Computed values

rhombohedral ordered Sr0.5Ca0.5F2 in R-3m, F vacancy, site 6c at 0 0 0.13
functional: r²SCAN with HSE06 band edges
emission width at 300 K (hole capture at charge 0): 0.77 eV

monoclinic GeTa2O6 in Cc, F on the O site, site 4a at 0.42 0.42 0.08
functional: r²SCAN with HSE06 band edges
remark: further charges may be stable
emission width at 300 K (hole capture at charge 0): 0.57 eV

β-gallium oxide in C2/m, C at an interstitial site
functional: r²SCAN with HSE06 band edges
remark: further charges may be stable
emission width at 300 K (hole capture at charge 0): 0.77 eV

α-spodumene (LiAlSi2O6), Li-on-Al antisite defect
functional: r²SCAN with HSE06 band edges
remark: further charges may be stable
emission width at 300 K (electron capture at charge -1): 0.89 eV

orthorhombic Sr2PO3N in Pnma, N vacancy
functional: r²SCAN with HSE06 band edges
emission width at 300 K (hole capture at charge 0): 0.69 eV

rhombohedral Y6TeO12 in R-3, Cl on the O site, site 18f at 0.04 0.18 0.89
functional: r²SCAN with HSE06 band edges
emission width at 300 K (hole capture at charge -1): 0.66 eV

rhombohedral IrF3 (iridium trifluoride) in R-3c, F vacancy
functional: r²SCAN with HSE06 band edges
remark: further charges may be stable
emission width at 300 K (hole capture at charge -1): 0.24 eV

AgMg2InTe4 in I-42m, Te vacancy
functional: r²SCAN+rVV10 with HSE06 band edges
emission width at 300 K (hole capture at charge +1): 0.34 eV

bixbyite dysprosium oxide, Cl on the O site
functional: HSE
remark: further charges may be stable
emission width at 300 K (hole capture at charge 0): 0.65 eV

orthorhombic Au2O3 (gold(III) oxide) in Fdd2, F on the O site, site 8a at 0 0 0.06
functional: r²SCAN with HSE06 band edges
emission width at 300 K (hole capture at charge 0): 0.24 eV

monoclinic BaSrMgSi2O7 in P2_1, N on the O site, site 2a at 0.35 0.33 0.74
functional: r²SCAN with HSE06 band edges
emission width at 300 K (electron capture at charge 0): 0.76 eV

RbMoO3(IO3) in Pna21, Sr on Rb's site
functional: r²SCAN with HSE06 band edges
remark: further charges may be stable
emission width at 300 K (hole capture at charge 0): 0.63 eV

monoclinic SrCuScSe3 in P2_1/m, Zr on the Sc site
functional: r²SCAN with HSE06 band edges
emission width at 300 K (hole capture at charge 0): 0.29 eV

rock-salt BaS in Fm-3m, O on S's site
functional: r²SCAN+rVV10 with HSE06 band edges
emission width at 300 K (electron capture at charge +1): 0.44 eV

Si2(CN2)N2 in Aea2, interstitial W
functional: r²SCAN with HSE06 band edges
remark: further charges may be stable
emission width at 300 K (electron capture at charge +1): 0.74 eV

monoclinic ordered ZrSe0.5S1.5 in C2/m, Nb on the Zr site, site 4i at 0.25 0 0.12
functional: r²SCAN+rVV10 with HSE06 band edges
emission width at 300 K (hole capture at charge 0): 0.30 eV